{"compound": "LiAlC", "space_group": "R-3m, #166", "method": "r2SCAN+rVV10", "unit cell volume (hexagonal axes) [Å³]": 223.0, "number of atoms in the cell": 18}
{"compound": "ScZrRhPd", "space_group": "F-43m, #216", "method": "r2SCAN", "unit cell volume [Å³]": 283.5, "number of formula units Z": 4}
{"compound": "NaHSe", "space_group": "P4/nmm, #129", "method": "SevenNet-l3i5+D3(BJ) (machine-learned potential)", "cell volume [Å³]": 126.6, "number of atoms in the cell": 6, "volume per atom [Å³]": 21.10}
{"compound": "Sn3FeNi12", "space_group": "P4/mmm, #123", "method": "MACE-MPA-0 (machine-learned potential)", "unit-cell volume [Å³]": 198.8, "number of formula units Z": 1}
{"compound": "NaLuAs2O6", "space_group": "R3, #146", "method": "r2SCAN+D3(BJ)-ATM", "conventional cell volume (hexagonal axes) [Å³]": 395.4, "number of formula units Z": 3}
{"compound": "Mg3PdPt12", "space_group": "P4/mmm, #123", "method": "r2SCAN", "volume of the unit cell [Å³]": 242.4, "number of atoms in the cell": 16, "volume per atom [Å³]": 15.15}
{"compound": "MnFeCoNi", "space_group": "Pmm2, #25", "method": "MACE-MPA-0 (machine-learned potential)", "cell volume V [Å³]": 45.87, "number of atoms in the cell": 4}
{"compound": "AlSI", "space_group": "Pca21", "method": "r2SCAN+rVV10", "volume of the unit cell [Å³]": 368.9, "number of atoms in the cell": 12}
{"compound": "Li2BiNbO6", "space_group": "R-3, #148", "method": "PET-OMat-S (machine-learned potential)", "unit cell volume (hexagonal axes, Z = 3) [Å³]": 351.9, "volume per atom [Å³]": 11.73}
{"compound": "CaIn2Te4", "space_group": "Cccm", "method": "r2SCAN", "conventional cell volume [Å³]": 976.6, "number of atoms in the cell": 28}
{"compound": "TaNb2VP4", "space_group": "Cm, #8", "method": "SevenNet-l3i5 (machine-learned potential)", "cell volume [Å³]": 248.1, "number of formula units Z": 2, "volume per atom [Å³]": 15.51}
{"compound": "Rb2LiCoF6", "space_group": "P-1, #2", "method": "r2SCAN+U", "unit cell volume (Z = 2) [Å³]": 281.4}